Simulation summary

At the OFR2 level, rutile tungsten dioxide [P42/mnm, No. 136] shows a density of states within about 0.2 eV of the Fermi level of 0.297 states/eV per atom.

At the r2SCAN+U with independent particles and r2SCAN+U's gap level, inverse spinel nickel gallate [Imma, No. 74] shows a spread of the onset of absorption between polarisations of 0.21 eV, an electronic permittivity by independent particles of 4.05, an absorption coefficient at 589 nm of 0.00 per μm and a limiting solar efficiency of a film 50 nm thick of 0.4 %.

At the r²SCAN level, a Mg2Au9(001) slab [C2/m, No. 12] (6.2 Å thick film) shows a work function of 4.9 eV.

At the GGA-PBEsol level, BaMgAu2 [R-3m, No. 166] shows a lowest optical phonon at the zone centre (negative if imaginary) of 68.93 cm⁻¹.

According to r²SCAN, a MnCoAs(100) slab [Pnma, No. 62] has a work function of 3.7 eV.

At the r²SCAN level, scandium niobate (ScNbO4) [C2/m, No. 12] shows a lattice thermal conductivity along a at 300 K by the Boltzmann equation in r2SCAN of 7.59 W/(m K), a lattice thermal conductivity along b at 300 K by the Boltzmann equation in r2SCAN of 13.67 W/(m K), a lattice thermal conductivity along c at 300 K by the Boltzmann equation in r2SCAN of 6.68 W/(m K), a free path beyond which half of the heat is carried at 300 K by the Boltzmann equation in r2SCAN of 41.6 nm, a mean lattice thermal conductivity with one isotope of each element at 300 K by the Boltzmann equation in r2SCAN of 9.36 W/(m K) and a share of the heat-carrying phonons' scattering that is by four-phonon collisions at 300 K by the Boltzmann equation in r2SCAN of 7.1 %.

At the r2SCAN+rVV10 level, C10H10Br2HgN6O2 [P-1, No. 2] shows an electrons per atom (filled shells, N 2p) of 3.6, a band centre from the valence band top (filled shells, N 2p) of -4.76 eV, an electrons per atom (filled shells, H 1s) of 0.6, a band centre from the valence band top (filled shells, H 1s) of -6.75 eV, an electrons per atom (filled shells, Br 4p) of 5.5 and a band centre from the valence band top (filled shells, Br 4p) of -1.61 eV.

According to r2SCAN+rVV10, BaSrOTe [Cmcm, No. 63] has a nearest neighbours (Sr–O) of 2.41 Å, a nearest neighbours (Ba–O) of 2.54 Å and a nearest neighbours (Sr–Te) of 3.40 Å.

At the r2SCAN+rVV10 level, SiAsS [P-1, No. 2] (T/K = 300) shows a median speed (heat carriers along the worst direction) of 1.1 km/s and a median lifetime (heat carriers along the worst direction) of 20 ps.

According to r²SCAN, CaNi2Ga2B [P4/mmm, No. 123] has a permittivity at 633 nm (ε1) of 3.0 and a permittivity at 633 nm (ε2) of 13.

According to r2SCAN with HSE06 band edges, P on S's site in Ga3Al2P3S3 [Pmm2] (site 2h at 0.5 0.34 0.73) (remark: further charges may be stable) has a unpaired electrons (charge 0) of 1 and a unpaired electrons (charge -1) of 0.00.

According to r²SCAN, LaScAgIn [F-43m, No. 216] has a states at the Fermi level of 0.79 per eV per atom.

At the r²SCAN level, Sc2Re3Si4 [P41212, No. 92] shows a states at the Fermi level of 0.25 per eV per atom.

At the GGA-PBEsol level, a neutral missing O atom (site 1 of 3) in Ba3LaTi4O12 [P4/mmm, No. 123] (40-atom simulation cell) shows a mean outward shift of the defect site's first shell of neighbours of 0.090 Å and a largest shift of a host atom of 0.090 Å.

According to r²SCAN, BaSr2O3 [P-3m1, No. 164] has a thermal expansion at 300 K (a) of 13.4 ppm/K, a thermal expansion at 300 K (b) of 13.4 ppm/K and a thermal expansion at 300 K (c) of 13.5 ppm/K.

According to r2SCAN+U, FrCrF4 [P-62m, No. 189] has a magnetic moment of 0.0 μB per atom.